DFT results

Crystal	Functional	Remark	Result
cubic Si(100) grown on tetragonal BiOF(001)	r2SCAN+rVV10 with HSE06 band edges	-	E_v(Si) - E_v(BiOF) 3.78 eV
orthorhombic InGaN2(010) [wurtzite (10-10)] grown on rhombohedral ZnSnF6(01-12)	r2SCAN+rVV10 with HSE06 band edges	-	E_v(InGaN2) - E_v(ZnSnF6) 3.25 eV; E_c(InGaN2) - E_c(ZnSnF6) -1.49 eV
orthorhombic In4Te3(010) grown on orthorhombic CaB2O4(101)	r2SCAN+rVV10 with HSE06 band edges	-	E_v(In4Te3) - E_v(CaB2O4) 4.35 eV; E_c(In4Te3) - E_c(CaB2O4) -2.40 eV
Pna21 ZnGeN2(100) on P63/mmc MoTe2(0001)	r2SCAN+rVV10 with HSE06 band edges	-	E_v(ZnGeN2) - E_v(MoTe2) -1.36 eV; E_c(ZnGeN2) - E_c(MoTe2) 0.691 eV
Pmn21 Cu2MgSiS4(010) on R-3m RbTbSe2(0001)	r2SCAN+rVV10 with HSE06 band edges	4f levels left out	E_v(Cu2MgSiS4) - E_v(RbTbSe2) -2.89 eV; E_c(Cu2MgSiS4) - E_c(RbTbSe2) -2.32 eV
orthorhombic SrGd2O4(001) grown on tetragonal Ba2HfS4(001)	r2SCAN+rVV10 with HSE06 band edges	4f levels left out	E_v(SrGd2O4) - E_v(Ba2HfS4) -1.02 eV; E_c(SrGd2O4) - E_c(Ba2HfS4) 2.44 eV
P3121 Te(10-10) on R-3m GaGeTe(0001)	r2SCAN+rVV10 with HSE06 band edges	-	E_v(Te) - E_v(GaGeTe) -0.03 eV; E_c(Te) - E_c(GaGeTe) -0.42 eV
monoclinic HfSe3(10-1) grown on monoclinic ScAl3N4(010) [wurtzite (11-20)]	r2SCAN+rVV10 with HSE06 band edges	-	E_v(HfSe3) - E_v(ScAl3N4) 1.92 eV; E_c(HfSe3) - E_c(ScAl3N4) -2.29 eV
cubic LiBr(100) grown on cubic Si(100)	r2SCAN+rVV10 with HSE06 band edges	-	E_v(LiBr) - E_v(Si) -1.70 eV; E_c(LiBr) - E_c(Si) 3.32 eV
cubic ZnSe(110) grown on trigonal CaMg2N2(10-11)	r2SCAN+rVV10 with HSE06 band edges	-	E_v(ZnSe) - E_v(CaMg2N2) -0.90 eV; E_c(ZnSe) - E_c(CaMg2N2) -1.87 eV
tetragonal CdSnP2(110) grown on chalcopyrite CuAlTe2(110)	HSE06 hybrid DFT	not checked against measurements	E_v(CdSnP2) - E_v(CuAlTe2) -0.38 eV; E_c(CdSnP2) - E_c(CuAlTe2) -1.29 eV
cubic CeO2(110) grown on cubic AlP(110)	r2SCAN+rVV10 with HSE06 band edges	-	E_v(CeO2) - E_v(AlP) -2.36 eV; E_c(CeO2) - E_c(AlP) -1.14 eV
Pnma ThSe2(100) on F-43m SiC(110)	r2SCAN+rVV10 with HSE06 band edges	-	E_v(ThSe2) - E_v(SiC) 0.73 eV; E_c(ThSe2) - E_c(SiC) -0.44 eV
chalcopyrite ZnSnSb2(100) grown on γ-AgI(100), lattice match 2	r2SCAN+rVV10	not checked against measurements	E_v(ZnSnSb2) - E_v(AgI) 1.35 eV
cubic Si(100) grown on chalcopyrite MgGeP2(001), lattice match 3	r2SCAN+rVV10 with dielectric-dependent hybrid r2SCAN band edges	this method missed its lab check	E_v(Si) - E_v(MgGeP2) 0.25 eV; E_c(Si) - E_c(MgGeP2) -0.90 eV
tetragonal InGaAs2(100) [zincblende (110)] grown on tetragonal LaCuOSe(102)	r2SCAN+rVV10 with HSE06 band edges	-	E_v(InGaAs2) - E_v(LaCuOSe) 0.494 eV; E_c(InGaAs2) - E_c(LaCuOSe) -1.57 eV
Pn-3m Ag2O(110) on Fm-3m NaI(100)	r2SCAN+rVV10 with HSE06 band edges	-	E_v(Ag2O) - E_v(NaI) 0.70 eV; E_c(Ag2O) - E_c(NaI) -2.74 eV
cubic Xe(100) grown on cuprite Cu2O(111), lattice match 3	r2SCAN+rVV10 with HSE06 band edges	-	E_v(Xe) - E_v(Cu2O) -3.20 eV; E_c(Xe) - E_c(Cu2O) 1.82 eV
tetragonal CdZnTe2(001) [zincblende (100)] grown on chalcopyrite AgInTe2(001), lattice match 4	r2SCAN+rVV10 with HSE06 band edges	not checked against measurements	E_v(CdZnTe2) - E_v(AgInTe2) -0.24 eV; E_c(CdZnTe2) - E_c(AgInTe2) 0.49 eV
trigonal ZrSe2(0001) grown on cubic BP(111)B	r2SCAN+rVV10 with HSE06 band edges	-	E_v(ZrSe2) - E_v(BP) -0.03 eV; E_c(ZrSe2) - E_c(BP) -1.13 eV
defect chalcopyrite ZnAl2Se4(100) grown on cubic LaN(100)	r2SCAN+rVV10 with HSE06 band edges	-	E_v(ZnAl2Se4) - E_v(LaN) -2.18 eV; E_c(ZnAl2Se4) - E_c(LaN) 0.41 eV
orthorhombic GeAsSe(001) grown on cubic Ca3BiN(100)	r2SCAN+rVV10 with HSE06 band edges	-	E_v(GeAsSe) - E_v(Ca3BiN) -1.65 eV
zircon-type NbBO4(110) grown on tetragonal Ba2ZrO4(001)	r2SCAN+rVV10 with HSE06 band edges	-	E_v(NbBO4) - E_v(Ba2ZrO4) -3.19 eV; E_c(NbBO4) - E_c(Ba2ZrO4) -3.50 eV
R-3m Bi2Se3(0001) on P63/mmc BN(0001)	r2SCAN+rVV10 with HSE06 band edges	-	E_v(Bi2Se3) - E_v(BN) 0.892 eV; E_c(Bi2Se3) - E_c(BN) -4.40 eV